DFT results

| compound | theory | work of separation per unit area [J/m^2] | shortest film–substrate distance [angstrom] | potential step due to the interface dipole [eV] |
|---|---|---|---|---|
| F-43m ZnSe(110) grown on I41/a SrAu2O4(110) | r2SCAN+rVV10 | 1.36 | 1.81 | 0.870 |